Calculated properties

r²SCAN predicts that Pt₃Cu₄Zn in #194 has a cell volume V of 214.2 Å³ and a number of atoms in the cell of 16. GGA-PBE gives TaNb3N4 in Pmm2 a volume of the conventional unit cell of 85.81 Å³ and a number of formula units Z of 1. GGA-PBEsol gives BaSeWO₆ in #143 a volume of the conventional unit cell of 140.7 Å³, a number of atoms in the cell of 9 and a volume per atom of 15.64 Å³. GGA-PBEsol predicts that SnGeSb₂ in #122 has a unit cell volume of 408.4 Å³ and a number of formula units Z of 4.